Task: estimate the derived from G0W0@HSE06 result for Cs2AgAlF6 in R-3m, No. 166.
Answer: band gap increase from HSE06 to G0W0 2.32 eV